DFT results

r2SCAN gives Zn₁₀ScY in No. 47 an energy above hull of 24 meV/atom, a cohesive energy of 2.20 eV/atom, a states at Fermi level of 0.30 per eV per atom, an unenhanced Sommerfeld coefficient of 8.5 mJ/(mol K²) and a density of 6.78 g/cm³.

r2SCAN predicts that orthorhombic SnLi₄S₄ has an isochoric heat capacity (50 K) of 42.3 J/(mol K), an isochoric heat capacity (100 K) of 101.7 J/(mol K), an isochoric heat capacity (200 K) of 171.9 J/(mol K), an isochoric heat capacity (298 K) of 197.1 J/(mol K), an isochoric heat capacity (600 K) of 216.9 J/(mol K) and an isochoric heat capacity (1000 K) of 221.4 J/(mol K).

r2SCAN gives SnAl₃Au₄Sr₂ in No. 115 an energy above hull of 40 meV/atom, a cohesive energy of 3.79 eV/atom, a states at Fermi level of 0.35 per eV per atom, an unenhanced Sommerfeld coefficient of 8.3 mJ/(mol K²), a density of 8.74 g/cm³ and a formation energy with spin-orbit coupling of -0.685 eV/atom.

r2SCAN gives In₅AgZr₂ in No. 55 an energy above hull of 0.0 meV/atom, a cohesive energy of 3.63 eV/atom, a states at Fermi level of 0.29 per eV per atom, an unenhanced Sommerfeld coefficient of 5.52 mJ/(mol K²) and a density of 8.40 g/cm³.

r2SCAN gives GaIn₃Ir₂Ca₂ in No. 8 an energy above hull of 28 meV/atom, a cohesive energy of 4.13 eV/atom, a states at Fermi level of 0.50 per eV per atom, an unenhanced Sommerfeld coefficient of 9.36 mJ/(mol K²), a density of 8.46 g/cm³ and a formation energy with spin-orbit coupling of -0.561 eV/atom.

r2SCAN gives Ni₂Ge₃ in No. 62 an energy above hull of 86 meV/atom, a cohesive energy of 4.31 eV/atom, a states at Fermi level of 0.21 per eV per atom, an unenhanced Sommerfeld coefficient of 2.50 mJ/(mol K²) and a density of 7.61 g/cm³.

r2SCAN gives MgSc₃N in No. 221 a heat capacity at constant pressure at 300 K of 113.0 J/(mol K), a specific heat at 300 K of 0.654 J/(g K) and an electrons part of heat capacity of 2.5 J/(mol K).

PBEsol+DMFT gives GaZnNb(001) surface in No. 129 (13.6 Å thick film) an electronic heat capacity coefficient γ of 3.297 mJ/(mol K²).

r2SCAN predicts that Ba2LaCu2CoO7 in Pmmm has an energy above hull of 26 meV/atom, a cohesive energy of 5.23 eV/atom, a states at Fermi level of 0.17 per eV per atom, an unenhanced Sommerfeld coefficient of 5.3 mJ/(mol K²) and a density of 6.54 g/cm³.

PBEsol+DMFT at 600 K with a fixed double counting predicts that Co₃Se₄ in No. 12 has a magnetic ions' share of the states at the poorer edge of the gap by DMFT, taken as 0 if there is no gap or a wide band sets it of 0.00 % and an electronic heat capacity coefficient by DMFT of 23.38 mJ/(mol K²).

r2SCAN+U predicts that perovskite CrNdO₃ has a vibrational entropy (50 K) of 5.5 J/(mol K), a vibrational entropy (100 K) of 21.5 J/(mol K), a vibrational entropy (200 K) of 59.5 J/(mol K), a vibrational entropy (298 K) of 94.0 J/(mol K), a vibrational entropy (600 K) of 169.5 J/(mol K) and a vibrational entropy (1000 K) of 230.5 J/(mol K).

r2SCAN predicts that bulk AuSn₄ has a volume change on forming from the elements of -0.192 %, a heat of formation of -34.60 kJ/mol and an energy above competing phases of 15.0 kJ/mol.

r2SCAN gives Sn₄Ti₆Y in No. 166 an energy above hull of 0.0 meV/atom, a cohesive energy of 4.61 eV/atom, a states at Fermi level of 0.63 per eV per atom, an unenhanced Sommerfeld coefficient of 16.4 mJ/(mol K²), a density of 6.34 g/cm³ and a formation energy with spin-orbit coupling of -0.499 eV/atom.

PBEsol+DMFT predicts that VP₄ in No. 15 has an electronic heat capacity coefficient γ of 8.930 mJ/(mol K²).

PBEsol+DMFT gives CoTa₃ in No. 123 an electronic heat capacity coefficient γ of 10.176 mJ/(mol K²).

In the lab, CuUP2 (tetragonal) shows a density of 9.01 g/cm³. r2SCAN predicts that CuUP₂ in No. 139 has an energy above hull of 17 meV/atom, a cohesive energy of 4.83 eV/atom, a states at Fermi level of 0.65 per eV per atom, an unenhanced Sommerfeld coefficient of 6.12 mJ/(mol K²), a density of 8.86 g/cm³ and a formation energy with spin-orbit coupling of -0.805 eV/atom.